Computed values

Calculations on Ni2HfGeO6 [R3, no. 146] (600 K) with r2SCAN+U yield a frequency below which heat is carried (50%) of 67 cm-1 and a frequency below which heat is carried (90%) of 162 cm-1.

Calculations on alpha-TiAu (300 K) with DFT (r2SCAN) yield a frequency below which heat is carried (50%) of 56 cm-1 and a frequency below which heat is carried (90%) of 114 cm-1.

With DFT (r2SCAN), we obtain for SnGe3 [P-4m2, no. 115] (300 K) a frequency below which heat is carried (50%) of 46 cm-1 and a frequency below which heat is carried (90%) of 108 cm-1.

With DFT (r2SCAN), we obtain for YAlCO [P6_3mc, no. 186] (300 K) a frequency below which heat is carried (50%) of 88 cm-1 and a frequency below which heat is carried (90%) of 228 cm-1.

Calculations on 21H-silicon carbide (300 K) with DFT (r2SCAN) yield a frequency below which heat is carried (50%) of 159 cm-1 and a frequency below which heat is carried (90%) of 346 cm-1.

Calculations on Ga2Al2GeO8 [C2/m, no. 12] (600 K) with DFT (r2SCAN) yield a frequency below which heat is carried (50%) of 92 cm-1 and a frequency below which heat is carried (90%) of 299 cm-1.

Calculations on Ca3Ga2N4 [C2/m, no. 12] (600 K) with DFT (r2SCAN) yield a frequency below which heat is carried (50%) of 84 cm-1 and a frequency below which heat is carried (90%) of 249 cm-1.

With DFT (r2SCAN), we obtain for YAg2ScO4 [P-3m1] (at 300 K) a frequency below which heat is carried (50%) of 79 cm-1 and a frequency below which heat is carried (90%) of 229 cm-1.

With DFT (r2SCAN), we obtain for CaZnSbF [P4/nmm, no. 129] (300 K) a frequency below which heat is carried (50%) of 46 cm-1 and a frequency below which heat is carried (90%) of 172 cm-1.

With r2SCAN+rVV10, we obtain for MgWO4 [C2/c] (at 600 K) a frequency below which heat is carried (50%) of 62 cm-1 and a frequency below which heat is carried (90%) of 401 cm-1.

Calculations on LaAl(PO4)2 [P-3, no. 147] (300 K) with DFT (r2SCAN) yield a frequency below which heat is carried (50%) of 147 cm-1 and a frequency below which heat is carried (90%) of 438 cm-1.

Calculations on trigonal selenium (600 K) with r2SCAN+rVV10 yield a frequency below which heat is carried (50%) of 39 cm-1 and a frequency below which heat is carried (90%) of 118 cm-1.

Calculations on CuU3O10 [P-1, no. 2] (600 K) with DFT (r2SCAN) yield a frequency below which heat is carried (50%) of 48 cm-1 and a frequency below which heat is carried (90%) of 332 cm-1.

With DFT (r2SCAN), we obtain for MgB4O7 [Cmcm] (at 300 K) a frequency below which heat is carried (50%) of 132 cm-1 and a frequency below which heat is carried (90%) of 305 cm-1.

With DFT (r2SCAN), we obtain for Ga2SeS2 [Imm2, no. 44] (600 K) a frequency below which heat is carried (50%) of 52 cm-1 and a frequency below which heat is carried (90%) of 108 cm-1.

With r2SCAN+U, we obtain for Sr2NiSbO6 [I4/m] (at 600 K) a frequency below which heat is carried (50%) of 79 cm-1 and a frequency below which heat is carried (90%) of 319 cm-1.

Calculations on Mn2PdO6 [C2/m, no. 12] (300 K) with r2SCAN+U+rVV10 yield a frequency below which heat is carried (50%) of 120 cm-1 and a frequency below which heat is carried (90%) of 252 cm-1.

Calculations on CaMn2As2 [P-3m1, no. 164] (600 K) with DFT (r2SCAN) yield a frequency below which heat is carried (50%) of 67 cm-1 and a frequency below which heat is carried (90%) of 134 cm-1.

Calculations on SrCo6O11 [P63/mmc] (at 600 K) with r2SCAN+U yield a frequency below which heat is carried (50%) of 86 cm-1 and a frequency below which heat is carried (90%) of 331 cm-1.

Calculations on Zn2TeSe [Cm, no. 8] (300 K) with r2SCAN+rVV10 yield a frequency below which heat is carried (50%) of 39 cm-1 and a frequency below which heat is carried (90%) of 88 cm-1.

Calculations on AgInW2O8 (silver indium tungstate) [C2/c, no. 15] (600 K) with DFT (r2SCAN) yield a frequency below which heat is carried (50%) of 54 cm-1 and a frequency below which heat is carried (90%) of 474 cm-1.

Calculations on M-type lutetium tantalate (600 K) with DFT (r2SCAN) yield a frequency below which heat is carried (50%) of 69 cm-1 and a frequency below which heat is carried (90%) of 389 cm-1.

With r2SCAN+rVV10, we obtain for MnPS3 (manganese phosphorus trisulfide) [R-3, no. 148] (600 K) a frequency below which heat is carried (50%) of 45 cm-1 and a frequency below which heat is carried (90%) of 105 cm-1.

With DFT (r2SCAN), we obtain for LiAlAs2O7 [C2, no. 5] (300 K) a frequency below which heat is carried (50%) of 78 cm-1 and a frequency below which heat is carried (90%) of 243 cm-1.

With r2SCAN+rVV10, we obtain for BaLaAgS3 [Pnma] (at 300 K) a frequency below which heat is carried (50%) of 45 cm-1 and a frequency below which heat is carried (90%) of 114 cm-1.

With DFT (r2SCAN), we obtain for KNaS [Pnma, no. 62] (300 K) a frequency below which heat is carried (50%) of 57 cm-1 and a frequency below which heat is carried (90%) of 165 cm-1.

With DFT (r2SCAN), we obtain for LiDyO2 [Pnma, no. 62] (300 K) a frequency below which heat is carried (50%) of 53 cm-1 and a frequency below which heat is carried (90%) of 157 cm-1.

With DFT (r2SCAN), we obtain for Ca6PdO8 [Fm-3m] (at 600 K) a frequency below which heat is carried (50%) of 80 cm-1 and a frequency below which heat is carried (90%) of 247 cm-1.

Calculations on ScGaTeO6 [P-31c, no. 163] (600 K) with DFT (r2SCAN) yield a frequency below which heat is carried (50%) of 80 cm-1 and a frequency below which heat is carried (90%) of 241 cm-1.

With r2SCAN+rVV10, we obtain for Na6CaI8 [Fm-3m, no. 225] (300 K) a frequency below which heat is carried (50%) of 28 cm-1 and a frequency below which heat is carried (90%) of 61 cm-1.

With r2SCAN+U, we obtain for CoMn4O8 [C2/m, no. 12] (300 K) a frequency below which heat is carried (50%) of 89 cm-1 and a frequency below which heat is carried (90%) of 287 cm-1.

With DFT (r2SCAN), we obtain for Ca2Zn2P3 [C2/m, no. 12] (300 K) a frequency below which heat is carried (50%) of 55 cm-1 and a frequency below which heat is carried (90%) of 158 cm-1.